Simulation summary

We ran DFT-r2SCAN on rhombohedral MgZn2GaN3 (R3m, #160) and found that its density is 5.69 g/cm³, its energy above competing phases is 67 meV/atom and its cohesive energy is 3.50 eV/atom.